With DFT-HSE06, we obtain for MgCd7SeTe7 (Pmm2) a unit cell volume of 548.2 Å³, a number of atoms in the cell of 16 and a volume per atom of 34.26 Å³.